LiTi2O4 spinel | optB86b-vdW | spin magnetic moment of Ti: 0.00 Bohr magnetons
TiRh (P4/mmm) | B3LYP | spin magnetic moment of Ti: 0.25 Bohr magnetons